We ran r2SCAN+U on Cu2FeO2(BO3) (space group P21/c) and found that its gain of the lowest order found, collinear or not, over the try's own is 0.0 meV per magnetic atom, its gain of a non-collinear order with the crystal held is 0.0 meV per magnetic atom, its gain of a non-collinear order over the lowest collinear one is 0.0 meV per magnetic atom, its gain of a non-coplanar order over the lowest flat or collinear one is 0.0 meV per magnetic atom, its lead of the lowest order, collinear or not, over parallel spins is 51 meV per magnetic atom and its magnetisation with spins free to turn is 0.00 T.